* Nb₄W₅ intermetallic in P3̄m1, #164: PET-OMAD-S (machine-learned potential) ΔHf -0.04 eV atom⁻¹
* IrTe₈I₅ in P1̄, #2: r2SCAN+rVV10 energy separation ΔE to the next valence band 0.00 eV
* Cu3AsS4 in Pmn21: r2SCAN copper 3d occupation number per atom 9.7, occupied Cu 3d band center relative to the valence band maximum -2.37 eV, arsenic 4s occupation number per atom 1.5, occupied As 4s band center relative to the valence band maximum -13.50 eV, arsenic 4p occupation number per atom 2.7, sulfur 3p occupation number per atom 4.7
* La₅Ni₂As (lanthanum nickel arsenide) in I4/mcm, #140: r2SCAN ε1 at 633 nm -2.6, imaginary dielectric function ε2(633 nm) 17